r2SCAN+rVV10 predicts that ordered BaI0.5Cl1.5 (P-4m2, tetragonal) has a volume of the unit cell of 216.4 Å³ and a number of atoms in the cell of 6.
r2SCAN+rVV10 gives (C4H4N2)(C2I2) (P-1) a unit cell volume of 211.4 Å³ and a number of atoms in the cell of 14.
DFT (r2SCAN) predicts that BiCoMgK3O6 (C2, monoclinic) has a cell volume (Z = 2) of 326.2 Å³ and a volume per atom of 13.59 Å³.
DFT (LDA) gives CoMn2Ni (P4/mmm) (remark: not the ground state; doubtful) a cell volume V (4 atoms) of 39.51 Å³.
PBE0 predicts that gray antimony (Sb) has a volume of the conventional unit cell (hexagonal axes) of 188.3 Å³ and a number of atoms in the cell of 6.
WC gives AgTcF6 (R-3, rhombohedral) a volume of the conventional unit cell (hexagonal axes) of 326.8 Å³ and a number of atoms in the cell of 24.
DFT-PBEsol gives Zn4CdSe5 (I-4m2, tetragonal) a unit cell volume of 468.5 Å³ and a number of formula units Z of 2.
HISS gives Ga2InRuMg2 (C2/m, monoclinic) a volume of the unit cell of 213.8 Å³ and a number of atoms in the cell of 12.
HISS gives Mo2Ti2Nb3 (R-3m, rhombohedral) a unit cell volume (hexagonal axes, 21 atoms) of 351.7 Å³ and a volume per atom of 16.75 Å³.
DFT (r2SCAN) gives TaO5As (Cc, monoclinic) a unit cell volume (28 atoms) of 380.2 Å³.
GFN1-xTB (tight binding) predicts that α-Ga4GeO8 has a cell volume V (Z = 2) of 299.5 Å³.
MACE-MPA-0 (machine-learned potential) gives Fe2Pd4Ni5 (C2/m) a unit cell volume of 283.9 Å³ and a number of formula units Z of 2.
HISS gives SnInAg (P42/mmc, tetragonal) a cell volume V (Z = 2) of 148.0 Å³.
PET-OMat-S (machine-learned potential) gives SnAg2MgSSe3 (Cm, monoclinic) a unit cell volume (16 atoms) of 434.7 Å³.
DFT (r2SCAN) predicts that ordered FeAl0.5Ga0.5Ge (P4mm, tetragonal) has a unit-cell volume (6 atoms) of 84.70 Å³.
DFT-PBEsol predicts that ZrSc2O (P63/mmc, hexagonal) has a unit cell volume of 134.8 Å³ and a number of formula units Z of 2.
DFT (r2SCAN) gives AgYCaSe3 (P21/m, monoclinic) a cell volume V (12 atoms) of 299.5 Å³.
DFT-PBEsol gives SnAuAg2 (Fm-3m, cubic) a unit-cell volume (16 atoms) of 295.6 Å³.
MACE-MPA-0 (machine-learned potential) predicts that Ag6Au2Fe (C2/m, monoclinic) has a cell volume V (18 atoms) of 314.0 Å³.
rev-vdW-DF2 predicts that Al2Zn2S2Se3 (P-3m1, trigonal) has a cell volume of 192.4 Å³ and a number of atoms in the cell of 9.
PET-OMat-S (machine-learned potential) gives Cs2NaLiTe2 (P-4m2) a volume of the unit cell of 234.0 Å³ and a number of formula units Z of 1.
HISS gives Ta7Ni (P4/mmm, tetragonal) a volume of the conventional unit cell of 136.4 Å³ and a number of formula units Z of 1.
BLYP gives GaAlPBi (Pmm2) a unit-cell volume of 113.8 Å³ and a number of atoms in the cell of 4.
DFT (r2SCAN) predicts that W2Ta2RbN5 (P-6m2, hexagonal) has a unit cell volume (10 atoms) of 115.4 Å³.
r2SCAN+rVV10 gives AlYSe3 (Cmcm, orthorhombic) a unit cell volume of 499.4 Å³, a number of atoms in the cell of 20 and a volume per atom of 24.97 Å³.
r2SCAN+rVV10 predicts that Cu3TiP2 (P21/c, monoclinic) has a unit cell volume of 313.2 Å³ and a number of atoms in the cell of 24.
hybrid DFT (HSE06) gives Zn2CuAg (Pmmn, orthorhombic) (remark: doubtful: it relaxed to a cell whose proportions differ from the given one's by over 8%) a volume of the conventional unit cell of 116.8 Å³ and a number of atoms in the cell of 8.
DFT-PBEsol gives RuW (R-3m, rhombohedral) a unit-cell volume (hexagonal axes) of 87.71 Å³, a number of atoms in the cell of 6 and a volume per atom of 14.62 Å³.
DFT (r2SCAN) predicts that In2HoLi (Cmcm, orthorhombic) has a volume of the conventional unit cell of 364.0 Å³ and a number of atoms in the cell of 16.
DFT-PBE gives WMo (Ama2) a unit cell volume of 259.9 Å³ and a number of formula units Z of 8.
hybrid DFT (HSE06) predicts that cubic perovskite strontium ferrate(IV) has a volume of the conventional unit cell (5 atoms) of 56.40 Å³.
EAM (force field) gives AgPt6Zr (Amm2, orthorhombic) a unit cell volume of 773.9 Å³ and a number of formula units Z of 6.